Calculated properties

Q: What does r2SCAN meta-GGA give for the potassium strontium zinc oxide K2SrZn2O4 [C2/m]?
A: The rms displacement of K along the a axis at 298 K is 0.110 Å, the RMS atomic displacement (K, b axis, 298 K) is 0.118 Å, the root mean square atomic displacement (K, ∥ c, 298 K) is 0.126 Å, the rms displacement of Sr along the a axis at 298 K is 0.100 Å, the RMS atomic displacement (Sr, b axis, 298 K) is 0.075 Å and the root mean square atomic displacement (Sr, ∥ c, 298 K) is 0.088 Å.

Q: What does r2SCAN meta-GGA give for Ti on In's site next to a vacancy of O in bixbyite In2O3 [Ia-3]?
A: The lowest calculated energy vs. the NN pair (charge +3, separation 3.83 Å) is 0.31 eV, the lowest calculated energy vs. the NN pair (charge +3, separation 4.03 Å) is 0.25 eV, the lowest calculated energy vs. the NN pair (charge +3, separation 4.28 Å) is 0.19 eV, the lowest calculated energy vs. the NN pair (charge +3, separation 4.3 Å) is 0.15 eV, the lowest calculated energy vs. the NN pair (charge +3, separation 4.31 Å) is 0.27 eV and the lowest calculated energy vs. the NN pair (charge +3, separation 4.34 Å) is 0.28 eV.

Task: estimate the HSE06 hybrid DFT result for F on S's site in Cu2MgTiS4 [I-42m] (remark: further charges may be stable).
Answer: transition level ε(+/0) measured from the VBM 1.11 eV and transition level ε(+/0) measured down from the CBM 0.84 eV

Q: What does r²SCAN with HSE06 band edges give for a F atom occupying an O lattice site (F_O) in barium aluminum oxide BaAl4O7 [Pmn21] (4b lattice site, (x, y, z) = (0.13, 0.73, 0.83), growth limit where this defect forms most easily)?
A: The formation energy at the VBM for charge state +1 is -3.63 eV and the formation energy at the VBM for charge state -1 is 7.00 eV.

Q: What does HSE06 hybrid DFT give for barium iron tantalate (Ba2FeTaO6) [P4/mmm] (remark: not the ground state)?
A: The largest on-site spin moment is 4.236 Bohr magnetons.

Q: What does r²SCAN+rVV10 give for GaGeS [R-3m]?
A: The volume is 22.1 A^3/atom.

Q: What does HSE06 with spin–orbit coupling give for InTeS [P21/c]?
A: The largest principal value of the undoped σ/τ tensor at 300 K is 0.00066 ×10¹⁸ per Ω m s, the largest principal value of the undoped σ/τ tensor at 600 K is 0.17 ×10¹⁸ per Ω m s, the largest principal value of the undoped σ/τ tensor at 900 K is 1.3 ×10¹⁸ per Ω m s, the intrinsic conductivity per relaxation time σ/τ at 300 K along the second most conductive axis is 0.00062 ×10¹⁸ per Ω m s, the intrinsic conductivity per relaxation time σ/τ at 600 K along the second most conductive axis is 0.15 ×10¹⁸ per Ω m s and the intrinsic conductivity per relaxation time σ/τ at 900 K along the second most conductive axis is 1.1 ×10¹⁸ per Ω m s.

Task: estimate the r2SCAN meta-GGA result for the titanium tantalum gallium carbide Ti2TaGaC2 [P63/mmc].
Answer: free-carrier plasma frequency 3.21 eV, rms Fermi velocity ⟨v_F²⟩^(1/2) 3.74 ×10⁵ m/s, resistivity–mean free path product (ρλ) 19.7 ×10⁻¹⁶ Ω m², minimum plasma frequency 3.19 eV, largest principal plasma frequency 3.22 eV and ρλ product along the best axis 19.4 ×10⁻¹⁶ Ω m²